First-principles data

Ge3SeS2 (space group P2_1/m), substitutional As impurity at the Ge site (As_{Ge}), lattice site 2e (0.34, 0.25, 0.83), growth environment where the defect forms most readily; r²SCAN+rVV10 with HSE06 band edges (remark: further charges may be stable); formation energy with Fermi level in mid gap: 0.91 eV
Hf2ZrS6 (space group C2/m); r²SCAN+rVV10 shifted to the HSE06 gap; refractive index at 589 nm (at 35° from c): 2.72; refractive index at 589 nm (along b): 3.32; refractive index at 589 nm (at 49° from a): 3.33
MgIr2Al2 (space group Pmmn); rev-vdW-DF2 (remark: doubtful: it includes the strain energy of another functional's geometry); formation energy: -0.53 eV/atom
Nb3Si2(110) contact to vanadium pentoxide (001); r²SCAN+rVV10 with HSE06 band edges (remark: this method failed a lab check: a barrier's change between two metals on one substrate); electron barrier: 0.26 eV; hole barrier: 2.57 eV